{"formula": "PaNp₂O₆", "sg": "Immm, orthorhombic", "xc": "r²SCAN", "unit-cell volume (18 atoms) [Å³]": 243.4}
{"formula": "magnesium tungstate", "sg": "C2/m, monoclinic", "xc": "r²SCAN", "unit cell volume (48 atoms) [Å³]": 645.6}
{"formula": "MgYZn2Al", "sg": "I-4m2", "xc": "r²SCAN", "unit cell volume [Å³]": 194.6, "number of formula units Z": 2}
{"formula": "Cu₁₃Ge₂", "sg": "P1̄, triclinic", "xc": "r²SCAN", "unit cell volume (Z = 1) [Å³]": 179.4}